DFT results

- YCu<sub>4</sub>Al<sub>8</sub> (space group I4/mmm): rev-vdW-DF2 volume of the conventional unit cell 400.2 Å³, number of atoms in the cell 26
- SnGe<sub>3</sub>S<sub>3</sub>Te (space group Pm): r2SCAN+rVV10 cell volume 192.2 Å³, number of formula units Z 1